C<sub>2</sub>H<sub>6</sub>Cl<sub>4</sub>STe (No. 14)
functional: r²SCAN+rVV10
electrons per atom (filled shells, Te 5p): 2.7
electrons per atom (filled shells, S 3p): 4.0
electrons per atom (filled shells, Cl 3p): 5.4
band centre from the valence band top (filled shells, Cl 3p): -2.21 eV